{"formula": "Fe2Pd3Au3", "sg": "Pmmm", "xc": "r²SCAN", "magnetization M [μ_B/atom]": 0.0}
{"formula": "FeZn6", "sg": "Fm-3m", "case": "+3% biaxial strain in the (111) plane, other dimensions held", "xc": "r²SCAN", "remark": "doubtful", "max. atomic spin moment ms [Bohr magnetons]": 2.395}
{"formula": "triclinic K2InVBr6", "sg": "P-1", "xc": "r2SCAN+U+rVV10 shifted to the HSE06 gap", "refractive index in the long-wavelength limit": 2.34, "high-frequency relative permittivity": 5.49, "n(589 nm)": 1.79, "birefringence Δn at long wavelengths": 0.590, "birefringence Δn at 589 nm": 0.930, "direct absorption edge (α = 1 μm⁻¹) [eV]": 1.19}
{"formula": "orthorhombic K4SnO3", "sg": "Pbca", "xc": "r²SCAN", "energy above the convex hull [meV per atom]": 0.0, "cohesive energy per atom [eV per atom]": 3.38, "theoretical density [g/cm^3]": 3.13, "ΔEf with SOC [eV per atom]": -1.478}
{"formula": "monoclinic BaBeSiO4", "sg": "Cm", "xc": "r²SCAN", "largest linear electro-optic coefficient [pm/V]": 3.30, "largest EO figure of merit n³r [pm/V]": 15.5, "maximum n³r/ε with ε along the applied field [pm/V]": 1.84}
{"formula": "tetragonal vanadium digermanide (VGe2)", "sg": "I4/mmm", "xc": "HSE06", "mean atomic volume [Å³/atom]": 14}
{"formula": "NaO2Br", "sg": "C2/c", "case": "on the lattice of NaO2Cl", "xc": "GGA-PBEsol", "direction-averaged hole mass mh (harmonic mean) [m_e]": 3.039, "polycrystalline shear modulus in the Voigt-Reuss-Hill approximation [GPa]": 14.70, "Hill-averaged Young's modulus [GPa]": 38.29, "Poisson's ratio (Hill)": 0.303, "longitudinal wave speed cL in a polycrystal [km/s]": 3.721}
{"formula": "monoclinic neodymium iodate (Nd(IO3)3)", "sg": "P21/c", "case": "chlorine substituting for oxygen (Cl_{O}), on the 4e position, fractional coordinates 0.33, 0.59, 0.88", "xc": "r2SCAN with HSE06 band edges", "remark": "further charges may be stable", "zero-phonon transition energy for hole capture by the q = -1 defect [eV]": 2.46, "E_rel (h⁺ capture at q = -1) [eV]": 1.12, "PL peak position for radiative hole capture by the -1 charge state [eV]": 1.33, "emission FWHM at 300 K for hole capture in charge state -1 [eV]": 0.63}
{"formula": "orthorhombic ZrSn3O8", "sg": "Immm", "xc": "LDA", "mean atomic volume [Å³/atom]": 12}
{"formula": "hexagonal KGaSi", "sg": "P-6m2", "xc": "PET-MAD-S 1.6 (machine-learned potential)", "formation energy from the elements [eV per atom]": -0.2}
{"formula": "tetragonal Sc4IrZn3", "sg": "P4/mmm", "xc": "r²SCAN", "DOS at the Fermi level (SOC included) [per eV per atom]": 0.66, "cohesive energy including spin-orbit coupling [eV per atom]": 3.94}
{"formula": "tetragonal TiAlN2(001) [rock salt (100)] deposited on cubic Mg2Ge(110)", "xc": "r2SCAN+rVV10", "shortest interfacial contact distance [Å]": 2.49, "interface dipole [eV]": -2.11}
{"formula": "Nb2Ir2GaSb", "sg": "I-42d", "case": "Sb vacancy, in the growth that favours it most", "xc": "r2SCAN with HSE06 band edges", "E_f(q = +1, EF = E_VBM) [eV]": 3.31, "E_f(q = 0, EF = E_VBM) [eV]": 3.81, "E_f(q = -3, EF = E_VBM) [eV]": 6.93}
{"formula": "Cd2SiAs4", "sg": "Pnma", "case": "interstitial H, in the growth that favours it most", "xc": "r2SCAN with HSE06 band edges", "E_f(q = +1, EF = E_VBM) [eV]": 1.46, "E_f(q = -1, EF = E_VBM) [eV]": 1.78}
{"formula": "MnCr(PO4)2", "sg": "P21/m", "xc": "HSE06", "maximum magnitude of the atomic-sphere moment μ(Mn) [Bohr magnetons]": 3.26, "maximum magnitude of the atomic-sphere moment μ(Cr) [Bohr magnetons]": 2.43}
{"formula": "P63/mmc BaNiO3(10-10) on P3121 GeO2(10-10)", "xc": "r2SCAN+rVV10 with HSE06 band edges", "ΔEv (BaNiO3 relative to GeO2) [eV]": 0.675, "ΔEc (BaNiO3 relative to GeO2) [eV]": -1.56}